Simulation summary

BaCu3S3 (R-3, no. 148) / r2SCAN / energy width ΔE of the hyperbolic window: 0.46 eV / mean ε2 over 800–2500 nm (interband only, no Drude term): 3.9
In3Ga8Sn3 (Immm, no. 71) / r2SCAN / energy width ΔE of the hyperbolic window: 0.00 eV / mean ε2 over 800–2500 nm (interband only, no Drude term): 94
TaMo2 (P-3m1, no. 164) / r2SCAN / energy width ΔE of the hyperbolic window: 0.00 eV / mean ε2 over 800–2500 nm (interband only, no Drude term): 34
SrLa2Ag6 (P6/mmm, no. 191) / r2SCAN / energy width ΔE of the hyperbolic window: 0.00 eV / mean ε2 over 800–2500 nm (interband only, no Drude term): 35
Ca2Rh4CuAs3 (P-4m2) / r2SCAN / energy width ΔE of the hyperbolic window: 0.00 eV / mean ε2 over 800–2500 nm (interband only, no Drude term): 32
δ′-Ti2N (I41/amd) / r2SCAN / energy width ΔE of the hyperbolic window: 0.00 eV / mean ε2 over 800–2500 nm (interband only, no Drude term): 35
SrPd2SnSi (P4/nmm) / r2SCAN / energy width ΔE of the hyperbolic window: 0.00 eV / mean ε2 over 800–2500 nm (interband only, no Drude term): 38
Ca2Rh4GeP3 (P-4m2, no. 115) / r2SCAN / energy width ΔE of the hyperbolic window: 0.00 eV / mean ε2 over 800–2500 nm (interband only, no Drude term): 41
Sc6MgAg5 (Immm, no. 71) / r2SCAN / energy width ΔE of the hyperbolic window: 0.00 eV / mean ε2 over 800–2500 nm (interband only, no Drude term): 21
La2YO3 (P-3m1, no. 164) / r2SCAN / energy width ΔE of the hyperbolic window: 0.00 eV / mean ε2 over 800–2500 nm (interband only, no Drude term): 31
BaCu3Ge2 (C2/m, no. 12) / r2SCAN / energy width ΔE of the hyperbolic window: 0.00 eV / mean ε2 over 800–2500 nm (interband only, no Drude term): 24
YCuAl (Pnma, no. 62) / r2SCAN / energy width ΔE of the hyperbolic window: 0.00 eV / mean ε2 over 800–2500 nm (interband only, no Drude term): 37
Ni3Zn4 (R-3m, no. 166) / r2SCAN / energy width ΔE of the hyperbolic window: 0.00 eV / mean ε2 over 800–2500 nm (interband only, no Drude term): 29
Er4Ni13C4 (Cmmm, no. 65) / r2SCAN / energy width ΔE of the hyperbolic window: 0.00 eV / mean ε2 over 800–2500 nm (interband only, no Drude term): 38
Ba2Pt4ZnGa3 (P-4m2) / r2SCAN / energy width ΔE of the hyperbolic window: 0.00 eV / mean ε2 over 800–2500 nm (interband only, no Drude term): 34
Mg2CuAl (P4mm, no. 99) / r2SCAN / energy width ΔE of the hyperbolic window: 0.00 eV / mean ε2 over 800–2500 nm (interband only, no Drude term): 51
MgPdZnIn (Pmmm) / r2SCAN / energy width ΔE of the hyperbolic window: 0.00 eV / mean ε2 over 800–2500 nm (interband only, no Drude term): 29
CaNi4P2 (P42/mnm) / r2SCAN / energy width ΔE of the hyperbolic window: 0.00 eV / mean ε2 over 800–2500 nm (interband only, no Drude term): 42
Zr3CSbN (P-3m1, no. 164) / r2SCAN / energy width ΔE of the hyperbolic window: 0.00 eV / mean ε2 over 800–2500 nm (interband only, no Drude term): 42
Sr2MgAg4In3 (P-4m2, no. 115) / r2SCAN / energy width ΔE of the hyperbolic window: 0.00 eV / mean ε2 over 800–2500 nm (interband only, no Drude term): 31
SrPt2In (Pmma, no. 51) / r2SCAN / energy width ΔE of the hyperbolic window: 0.00 eV / mean ε2 over 800–2500 nm (interband only, no Drude term): 29
Mg3Ir4Al (P4/mmm, no. 123) / r2SCAN / energy width ΔE of the hyperbolic window: 0.00 eV / mean ε2 over 800–2500 nm (interband only, no Drude term): 14
YbPtZn (Pnma, no. 62) / r2SCAN / energy width ΔE of the hyperbolic window: 0.00 eV / mean ε2 over 800–2500 nm (interband only, no Drude term): 47
SrP5 (P21/m) / r2SCAN / energy width ΔE of the hyperbolic window: 0.24 eV / mean ε2 over 800–2500 nm (interband only, no Drude term): 3.1
Sr2IrSi3 (Fmmm, no. 69) / r2SCAN / energy width ΔE of the hyperbolic window: 0.04 eV / mean ε2 over 800–2500 nm (interband only, no Drude term): 28
Ni8Ge2P (Immm, no. 71) / r2SCAN / energy width ΔE of the hyperbolic window: 0.00 eV / mean ε2 over 800–2500 nm (interband only, no Drude term): 42
La2Cu3AuSn4 (P-4m2, no. 115) / r2SCAN / energy width ΔE of the hyperbolic window: 0.00 eV / mean ε2 over 800–2500 nm (interband only, no Drude term): 27
Ca5MgZn (P4/mmm) / r2SCAN / energy width ΔE of the hyperbolic window: 0.00 eV / mean ε2 over 800–2500 nm (interband only, no Drude term): 31
YAu2Zn2Ga2 (R-3m, no. 166) / r2SCAN / energy width ΔE of the hyperbolic window: 0.00 eV / mean ε2 over 800–2500 nm (interband only, no Drude term): 42
Sr2Mg3Zn6 (Cmmm, no. 65) / r2SCAN / energy width ΔE of the hyperbolic window: 0.00 eV / mean ε2 over 800–2500 nm (interband only, no Drude term): 42
PdAlO2 (R-3m, no. 166) / r2SCAN / energy width ΔE of the hyperbolic window: 1.05 eV / mean ε2 over 800–2500 nm (interband only, no Drude term): 3.9
LaSi3 (Cmcm, no. 63) / r2SCAN / energy width ΔE of the hyperbolic window: 0.00 eV / mean ε2 over 800–2500 nm (interband only, no Drude term): 33